titanium vanadium boride TiV2B4 (space group Immm) by r2SCAN meta-GGA -> unit cell volume (14 atoms) 122.8 Å³
Mg8MoSn7Sb15Te (space group P1) by r2SCAN+rVV10 -> unit cell volume 1088 Å³, number of formula units Z 1
Sr-La-Cu compound SrLaCu10 (space group P6/mmm) by DFT (PBE) -> unit cell volume (Z = 1) 194.4 Å³
LuFe6Ge3Si3 (space group P-6m2) by SevenNet-l3i5 (machine-learned potential) -> unit cell volume (Z = 1) 171.1 Å³
La4SiBi2 (space group I-42d) by r2SCAN+rVV10 -> unit cell volume (Z = 4) 904.7 Å³, volume per atom 32.31 Å³
hafnium titanium selenide HfTi4Se10 (space group P-3m1) by r2SCAN+D3(BJ) -> unit cell volume 336.9 Å³, number of formula units Z 1
Cd2As3P (space group C2) by DFT-LDA -> unit cell volume 279.8 Å³, number of formula units Z 2
strontium zinc oxide SrZn2O3 (space group Immm) by DFT (PBEsol) -> unit cell volume 146.2 Å³, number of formula units Z 2, volume per atom 12.18 Å³
ferroelectric orthorhombic zirconia by PET-MAD-S 1.6 (machine-learned potential) -> unit cell volume 136.4 Å³, number of atoms in the cell 12, volume per atom 11.37 Å³
Mo-Ru compound MoRu3 (space group I4/mmm) by HSE06 hybrid DFT -> unit cell volume (8 atoms) 110.1 Å³
LaPr3Co8Sb8 (space group P4/mmm) by r2SCAN meta-GGA -> unit cell volume 405.4 Å³, number of atoms in the cell 20
Mg2ZnO3 (space group P4/nmm) by PET-OMat-S (machine-learned potential) -> unit cell volume 118.1 Å³, number of atoms in the cell 12, volume per atom 9.841 Å³
PtCuAsO (space group P4/nmm) by PET-OMAD-S (machine-learned potential) -> unit cell volume 133.5 Å³, number of formula units Z 2
SrAg3F6 (space group P21/c) by r2SCAN meta-GGA -> unit cell volume 318.0 Å³, number of atoms in the cell 20, volume per atom 15.90 Å³
Ti-Os-Fe-Al compound TiOsFeAl (space group F-43m) by SCAN+rVV10 -> unit cell volume (Z = 4) 209.1 Å³
Cr8O21 (space group P1) by r2SCAN meta-GGA -> unit cell volume (29 atoms) 404.5 Å³, volume per atom 13.95 Å³
Cs3SbTe3 (space group R3m) by DFT (PBEsol) -> unit cell volume (hexagonal axes) 948.0 Å³, number of atoms in the cell 21, volume per atom 45.14 Å³
Ni-Cu-Al compound Ni2CuAl6 (space group Immm) by MACE-MPA-0 (machine-learned potential) -> unit cell volume (18 atoms) 278.6 Å³
potassium copper oxide KCuO (space group I41/acd) by HSE06 hybrid DFT -> unit cell volume (Z = 16) 956.6 Å³, volume per atom 19.93 Å³
B2 TaRu (space group Pm-3m) by r2SCAN meta-GGA -> unit cell volume (2 atoms) 31.52 Å³, volume per atom 15.76 Å³
Ta4Cu3 (space group P6/mmm) by PET-OMAD-S (machine-learned potential) -> unit cell volume 104.2 Å³, number of atoms in the cell 7
ScAl4Sb4P (space group I-4) by r2SCAN meta-GGA -> unit cell volume (20 atoms) 570.9 Å³
tetragonal lead titanate by optB88-vdW -> unit cell volume 64.89 Å³, number of atoms in the cell 5
α-Na2S2 (space group P-62m) by r2SCAN meta-GGA -> unit cell volume 267.5 Å³, number of formula units Z 3
lithium manganese germanide LiMnGe (space group F-43m) by r2SCAN meta-GGA -> unit cell volume (12 atoms) 215.2 Å³, volume per atom 17.93 Å³
cadmium zinc sulfide Cd4ZnS5 (space group R3m) by r2SCAN+rVV10 -> unit cell volume (hexagonal axes, 30 atoms) 715.5 Å³
Ti5VCN5 (space group P3m1) by DFT (PBEsol) -> unit cell volume 110.9 Å³, number of atoms in the cell 12
Pd3TeSSe4 (space group P3m1) by r2SCAN+D3(BJ) -> unit cell volume 179.8 Å³, number of atoms in the cell 9, volume per atom 19.98 Å³
magnesium titanium selenide MgTiSe3 (space group Cm) by r2SCAN meta-GGA -> unit cell volume 460.4 Å³, number of atoms in the cell 20
Heusler Co2MnGa (space group Fm-3m) by CHGNet 0.3.0 (machine-learned potential) -> unit cell volume (Z = 4) 187.2 Å³, volume per atom 11.70 Å³
zirconium tungsten carbide Zr4WC5 (space group R-3m) by MACE-MPA-0 (machine-learned potential) -> unit cell volume (hexagonal axes) 376.8 Å³, number of formula units Z 3, volume per atom 12.56 Å³
Sb4Se3S3 (space group P2/m) by optB88-vdW -> unit cell volume (10 atoms) 268.5 Å³